Calculated properties

- Ni2 Se1 Y2 [R-3m, #166]: r²SCAN density of states at the Fermi level 0.57 per eV per atom
- Co1 Ni1 Ta4 [I422, #97]: r²SCAN density of states at the Fermi level 0.96 per eV per atom
- YCoRhSi2 [I-4m2]: r²SCAN density of states at the Fermi level 0.45 per eV per atom
- Cr6 V2 W1 [R-3, #148]: r²SCAN density of states at the Fermi level 0.75 per eV per atom
- La2 Pt1 Rh1 [P21/m, #11]: r²SCAN density of states at the Fermi level 0.53 per eV per atom
- Bi2 Nb1 Ti8 [C2/m, #12]: r²SCAN density of states at the Fermi level 0.44 per eV per atom
- O12 Rh1 Ru2 Sr6 [C2/m, #12]: r²SCAN density of states at the Fermi level 0.082 per eV per atom
- Ag1 O2 Sr1 [P4/mmm, #123]: r²SCAN density of states at the Fermi level 0.15 per eV per atom
- Hf1 In3 Pd4 [I4/mmm, #139]: r²SCAN density of states at the Fermi level 0.23 per eV per atom
- Au1 Ca5 Pt4 [P4/mmm, #123]: r²SCAN density of states at the Fermi level 0.19 per eV per atom
- Ni7 Ta3 [P-1, #2]: r²SCAN density of states at the Fermi level 0.63 per eV per atom
- La3 Pd8 Sr1 [R3m, #160]: r²SCAN density of states at the Fermi level 0.45 per eV per atom
- Ag1 Ba2 Rh1 [P21/m, #11]: r²SCAN density of states at the Fermi level 0.19 per eV per atom
- Ta3 V2 W3 [Immm, #71]: r²SCAN density of states at the Fermi level 0.79 per eV per atom
- Ga3 Zn1 Zr3 [C2/m, #12]: r²SCAN density of states at the Fermi level 0.44 per eV per atom
- Hf3CuC [Cmcm]: r²SCAN density of states at the Fermi level 0.39 per eV per atom